DFT results

ZnAl$_2$Te$_2$Se$_2$ [P1] was studied in HSE06, where its high-frequency relative permittivity equals 6.43, its refractive index equals 2.54, its birefringence magnitude equals 0.055, its sub-bandgap reflectance equals 0.189 and its electronic polarisability equals 29.1 Å³ per formula unit.

Ca$_2$Nb$_2$O$_7$ [Cmc2$_1$] was studied in HSE06, where its high-frequency relative permittivity equals 4.10, its refractive index equals 2.03, its birefringence magnitude equals 0.080, its sub-bandgap reflectance equals 0.115 and its electronic polarisability equals 17.4 Å³ per formula unit. Experiment gives Ca2Nb2O7 (phase not stated) a refractive index of 2.16 (single crystal, middle principal value).

Within r²SCAN, Cu$_3$TaTeSe$_2$S [Cm] is found to have a high-frequency relative permittivity of 6.88, a lattice contribution to the static dielectric constant of 0.28, a refractive index of 2.62, a birefringence magnitude of 0.070, a sub-bandgap reflectance of 0.201 and an electronic polarisability of 29.3 Å³ per formula unit.

Within HSE06, Mg$_2$HfO$_4$ [C2/m] is found to have a high-frequency relative permittivity of 3.07, a refractive index of 1.75, a birefringence magnitude of 0.162, a sub-bandgap reflectance of 0.075 and an electronic polarisability of 8.69 Å³ per formula unit.

Within r2SCAN+U and HSE06, Sr$_2$InWO$_6$ [P2$_1$/c] is found to have a high-frequency relative permittivity of 4.26, a lattice contribution to the static dielectric constant of 15.4, a refractive index of 2.06, a birefringence magnitude of 0.003, a sub-bandgap reflectance of 0.120 and an electronic polarisability of 16.6 Å³ per formula unit.

Within r2SCAN and r2SCAN+rVV10, TlCl$_2$ [I4$_1$/a] is found to have a high-frequency relative permittivity of 3.73, a lattice contribution to the static dielectric constant of 8.17, a refractive index of 1.93, a birefringence magnitude of 0.013, a sub-bandgap reflectance of 0.101 and an electronic polarisability of 10.4 Å³ per formula unit.

Within r2SCAN+U and HSE06, CsFeCl3·2H2O [Pcca] (remark: has imaginary modes) is found to have a high-frequency relative permittivity of 2.68, a refractive index of 1.64, a birefringence magnitude of 0.088, a sub-bandgap reflectance of 0.058, an electronic polarisability of 15.9 Å³ per formula unit and a max. polar LO freq. of 3557 1/cm.

La$_2$Al$_2$TeSe$_5$ [Amm2] was studied in r²SCAN, where its high-frequency relative permittivity equals 9.35.

CdSb$_2$ [Pna2$_1$] was studied in r2SCAN and r2SCAN+rVV10, where its high-frequency relative permittivity equals 12.1, its lattice contribution to the static dielectric constant equals 1.36, its refractive index equals 3.47, its birefringence magnitude equals 0.140, its sub-bandgap reflectance equals 0.306 and its electronic polarisability equals 19.9 Å³ per formula unit.

Within HSE06, Cu$_2$SO$_4$ [C2/c] is found to have a high-frequency relative permittivity of 2.95, a refractive index of 1.72, a birefringence magnitude of 0.063, a sub-bandgap reflectance of 0.070 and an electronic polarisability of 8.53 Å³ per formula unit.

Ba$_4$Mn$_3$O$_{10}$ [Cmce] was studied in HSE06, where its high-frequency relative permittivity equals 4.76, its refractive index equals 2.18, its birefringence magnitude equals 0.122, its sub-bandgap reflectance equals 0.138 and its electronic polarisability equals 31.7 Å³ per formula unit.

La$_2$AgAlS$_5$ [Cmc2$_1$] was studied in r²SCAN, where its high-frequency relative permittivity equals 6.97, its lattice contribution to the static dielectric constant equals 11.7, its refractive index equals 2.64, its birefringence magnitude equals 0.024, its sub-bandgap reflectance equals 0.203 and its electronic polarisability equals 31.6 Å³ per formula unit.

Within r2SCAN and r2SCAN+rVV10, MgZnSe$_2$ [I$\bar{4}$2d] is found to have a high-frequency relative permittivity of 5.17, a lattice contribution to the static dielectric constant of 2.70, a refractive index of 2.27, a birefringence magnitude of 0.019, a sub-bandgap reflectance of 0.151 and an electronic polarisability of 13.4 Å³ per formula unit.

Within HSE06, Mg$_6$TiO$_8$ [Fm$\bar{3}$m] is found to have a high-frequency relative permittivity of 3.21, a refractive index of 1.79, a birefringence magnitude of 0.000, a sub-bandgap reflectance of 0.080 and an electronic polarisability of 15.1 Å³ per formula unit.

Within HSE06, Y$_2$ScIn$_3$Se$_6$ [C2/m] is found to have a high-frequency relative permittivity of 8.72, a refractive index of 2.95, a birefringence magnitude of 0.256, a sub-bandgap reflectance of 0.244 and an electronic polarisability of 55.7 Å³ per formula unit.

InO(OH) [Pmn2$_1$] was studied in r²SCAN, where its high-frequency relative permittivity equals 3.85, its lattice contribution to the static dielectric constant equals 6.46, its refractive index equals 1.96, its birefringence magnitude equals 0.017, its sub-bandgap reflectance equals 0.105 and its electronic polarisability equals 4.67 Å³ per formula unit.

GaAlTeS [P3m1] was studied in HSE06, where its high-frequency relative permittivity equals 6.66, its refractive index equals 2.58, its birefringence magnitude equals 0.440, its sub-bandgap reflectance equals 0.195 and its electronic polarisability equals 16.3 Å³ per formula unit.

Within HSE06, Nd(ClO4)3 [P63/m] is found to have a high-frequency relative permittivity of 2.47, a refractive index of 1.57, a birefringence magnitude of 0.038, a sub-bandgap reflectance of 0.049 and an electronic polarisability of 17.3 Å³ per formula unit.

Within r²SCAN, BeP$_2$ [P4$_1$2$_1$2] is found to have a high-frequency relative permittivity of 8.46, a lattice contribution to the static dielectric constant of 0.30, a refractive index of 2.91, a birefringence magnitude of 0.109, a sub-bandgap reflectance of 0.238 and an electronic polarisability of 8.38 Å³ per formula unit.

Within HSE06, Cu$_2$CdGeTe$_2$S$_2$ [Fmm2] is found to have a high-frequency relative permittivity of 8.67, a refractive index of 2.95, a birefringence magnitude of 0.161, a sub-bandgap reflectance of 0.243 and an electronic polarisability of 32.9 Å³ per formula unit.

Within r2SCAN+rVV10 shifted to the HSE06 gap, CsTlSe4 [Cm] is found to have a high-frequency relative permittivity of 31.5, an optical anisotropy Δn in the long-wavelength limit of 5.608, a birefringence at a wavelength of 589 nm of 2.749, a direct absorption onset at α = 1 μm⁻¹ of 0.41 eV and a calculated onset–gap separation (E$_{onset}$ − E$_{gap}$) of 0.05 eV.

Within r2SCAN and HSE06, Ba$_2$Fe$_2$OS$_2$F$_2$ [I4/mmm] is found to have a high-frequency relative permittivity of 4.38, a lattice contribution to the static dielectric constant of 10.8, a refractive index of 2.09, a birefringence magnitude of 0.207, a sub-bandgap reflectance of 0.125 and an electronic polarisability of 20.5 Å³ per formula unit.

RbNb$_3$O$_6$(TeO$_3$)$_2$ [Pbcm] was studied in r2SCANh, where its high-frequency relative permittivity equals 4.28, its frequency of the softest optical mode at the Brillouin-zone center equals 55 1/cm and its ω$_{max}$(Γ) with LO–TO splitting equals 921 1/cm.

Within r²SCAN, Ba3ZnSi2 [P21/c] is found to have a high-frequency relative permittivity of 11.6, a lattice contribution to the static dielectric constant of 11.5, a refractive index of 3.41, a birefringence magnitude of 0.341, a sub-bandgap reflectance of 0.298 and an electronic polarisability of 42.1 Å³ per formula unit.